DFT results

RPBE run on monoclinic Ag30Cu4Te3I32 [P2], (001) face, slab: large finished: H adsorption energy (RPBE) = 0.86 eV, RPBE-calculated adsorption energy E_ads for CO = -0.47 eV, H adsorption energy minus CO adsorption energy (RPBE) = 1.33 eV